Holes in InGeTe3 (P-31m, no. 162) was studied in HSE06+SOC, where its Seebeck coefficient at 300 K (doping 1e+18 per cm³) equals 356 μV/K, its Seebeck coefficient at 300 K (doping 1e+19 per cm³) equals 175 μV/K, its Seebeck coefficient at 300 K (doping 1e+20 per cm³) equals 94 μV/K and its Seebeck coefficient at 300 K (doping 1e+21 per cm³) equals 57 μV/K.

Within HSE06, K2SiO2S (P-1, no. 2) is found to have a computed band gap of 4.78 eV.

Within evGW@r2SCAN, CsRb2TaSe4 (I-42m, no. 121) is found to have a computed smallest direct gap of 4.447 eV.

Within r2SCAN+rVV10, Ba4SrS5 (Immm) is found to have an energy above hull of 12 meV/atom, a cohesive energy of 5.07 eV/atom and a density of 4.19 g/cm³.

Within r2SCAN, the dolomite-type barium titanium borate(10-14) surface is found to have a surface energy of 0.64 J/m².

Within r2SCAN, Sr2Mg6Si3 (P-62m) is found to have a plasma frequency of 2.35 eV, a rms Fermi velocity of 4.10 ×10⁵ m/s, a resistivity times mean free path of 38.7 ×10⁻¹⁶ Ω m², a lowest plasma frequency of 1.71 eV, a highest plasma frequency of 3.28 eV and a resistivity times mean free path along best axis of 21.1 ×10⁻¹⁶ Ω m².

Within r2SCAN, Sc2Se (Pnma, no. 62) is found to have a log moment slope with log volume of 1.31 and a hydrostatic bulk modulus of 78.0 GPa.

Ir2CuZn (P4mm, no. 99) (-1.5% uniaxial strain along [100]) was studied in MACE-MPA-0 (machine-learned potential), where its lowest optical phonon at the zone centre (negative if imaginary) equals 104.8 cm⁻¹.

Within r2SCAN+rVV10, Na3Bi2CrSe6 (C2/m, no. 12) is found to have a mean Bader basin volume (Na) of 9.7 Å³, a mean Bader basin volume (Bi) of 23.1 Å³, a mean Bader basin volume (Cr) of 11.3 Å³ and a mean Bader basin volume (Se) of 34.5 Å³.

the BaAuSbTe3(11-1) surface (P2_1/m, no. 11) (top layer 2 Te, then Au, from the bulk band edges) was studied in r2SCAN+rVV10, where its surface electron affinity equals 4.15 eV.

InGaSe3 (P61) was studied in r2SCAN+rVV10, where its quadrupole coupling size (Ga) equals 10.9 MHz and its highest NQR line (Ga) equals 6.29 MHz.

DyNiAl2 (Cmcm, no. 63) was studied in r2SCAN+rVV10, where its formation energy equals -0.68 eV per atom.